Calculated properties

formula  symmetry  theory  result
LaY₂Cu₃Si₃  P6̄m2, hexagonal  r²SCAN  total magnetic moment 0.00 μB per formula unit
Ba₂SeO₅  I4mm, tetragonal  HSE  net magnetic moment 0.00 μB/formula unit